CdZn2Ga (P4/mmm)
functional: vdW-DF3-opt1
unit cell volume (4 atoms): 69.75 Å³